Computed values

| compound | symmetry | theory | result |
|---|---|---|---|
| Cd5S3Te2 | #160 | PET-OMAD-S (machine-learned potential) | conventional cell volume (hexagonal axes, 30 atoms) 847.7 Å³; volume per atom 28.26 Å³ |
| La4NiAl3 | #25 | r2SCAN | unit cell volume (Z = 1) 221.8 Å³; volume per atom 27.73 Å³ |
| GeBi2Te4 | #160 | rVV10 | unit cell volume (hexagonal axes) 716.8 Å³; number of formula units Z 3 |
| Nb5S8 | #160 | PBE | cell volume V (hexagonal axes) 723.8 Å³; number of atoms in the cell 39 |